DFT results

* ZrNi₅B₂ (space group Immm, no. 71): r2SCAN meta-GGA shear modulus 115 GPa, Young's modulus 297 GPa, Poisson ratio 0.29, density 8.08 g/cm³, hydrostatic bulk modulus 238 GPa, universal anisotropy index 0.70
* Sr₂Cr₂O₇ (space group C2/m, no. 12): r2SCAN+U distance to the next valence band of its spin 0.01 eV
* B2 RhGa (space group Pm3̄m, no. 221), p-type conduction: HSE06+SOC Seebeck coefficient at 900 K (doping 1e+18 per cm³) -9 μV/K, Seebeck coefficient at 900 K (doping 1e+19 per cm³) -9 μV/K, Seebeck coefficient at 900 K (doping 1e+20 per cm³) -9 μV/K, Seebeck coefficient at 900 K (doping 1e+21 per cm³) -8 μV/K
* NiPdAuSn (space group F-43m): r2SCAN meta-GGA colour CIELAB (L*) 76, colour CIELAB (a*) -1, colour CIELAB (b*) 1, colour CIELAB (C*) 2
* tetragonal Mo₅Si₃, (101) face, Mo termination above Si: r2SCAN meta-GGA outer atoms move out from slab middle (Mo) -0.33 Å
* Cu₃Ti₄O₁₂ (space group Im3̄, no. 204): r2SCAN meta-GGA electrons per atom (filled shells, Cu 3d) 9.1, band centre from the Fermi level (filled shells, Cu 3d) -3.27 eV, electrons per atom (filled shells, Ti 3d) 1.9, band centre from the Fermi level (filled shells, Ti 3d) -4.24 eV, electrons per atom (filled shells, O 2p) 4.9, band centre from the Fermi level (filled shells, O 2p) -3.65 eV
* Y₂Pt₄Al₃Ge (space group P4̄m2, no. 115): r2SCAN meta-GGA width of hyperbolic range 0.00 eV, mean interband ε2 from 800 to 2500 nm 46
* Co₂(OH)₃Br (space group C2/m, no. 12): r2SCAN+U (remark: without LO-TO splitting) highest zone-center phonon frequency 3698 cm-1